Simulation summary

DFT-r2SCAN gives C2GePTa4 (#187) a bulk modulus B0 of 239 GPa. PET-OMat-S+D3(BJ) (machine-learned potential) gives Sc2Sb2SeS5 (Pm) a bulk modulus B0 of 38 GPa. DFT-r2SCAN gives CdS3Zn2 (#9) a bulk modulus B0 of 72 GPa. r²SCAN+rVV10 predicts that Cd2CuGaS2Se2 (#8) has a bulk modulus B0 of 59 GPa. r²SCAN+rVV10 gives O2Si (#2) a bulk modulus B0 of 15 GPa. In the lab, O2Si (amorphous, fused quartz) shows a bulk modulus of 36.5 GPa (approximate). DFT-PBEsol gives Np2Rh2Zn (P4/mbm) a bulk modulus B0 of 130 GPa. DFT-r2SCAN gives La2Sn5 (#65) a bulk modulus B0 of 55 GPa. r²SCAN+rVV10 predicts that ordered CdSe1.5S0.5 (#4) has a bulk modulus B0 of 63 GPa. DFT-HSE06 predicts that AgAlS2 (P42/m) has a bulk modulus B0 of 7 GPa. DFT-r2SCAN gives Co2FePd2 (#107) (remark: doubtful: it relaxed to a cell whose proportions differ from the given one's by over 8%) a bulk modulus B0 of 185 GPa. DFT-r2SCAN gives AlCaO5Ta (#15) a bulk modulus B0 of 121 GPa. DFT-r2SCAN gives LaZn2Zr (#123) a bulk modulus B0 of 74 GPa. DFT-r2SCAN gives FeInLa3S7 (#173) a bulk modulus B0 of 55 GPa. DFT-r2SCAN predicts that CsLiMoO4 (#216) has a bulk modulus B0 of 37 GPa. r²SCAN+U gives O5Ti3 (#15) a bulk modulus B0 of 140 GPa. PET-OMat-S (machine-learned potential) gives AgInSc (#38) a bulk modulus B0 of 72 GPa.